Gd<sub>2</sub>Sc<sub>2</sub>BI<sub>5</sub> in C2/m, no. 12 / r2SCAN+rVV10 / electron m* (∥ b) 0.96 m₀ / electron effective mass along the c axis 3.1 m₀ / electron effective mass m* parallel to the reciprocal axis a* 7.0 m₀